DFT results

Task: estimate the r2SCAN+U result for FeCrV4O12 [No. 5].
Answer: site-projected magnetic moment of Fe 3.97 Bohr magnetons and site-projected magnetic moment of Cr -2.36 Bohr magnetons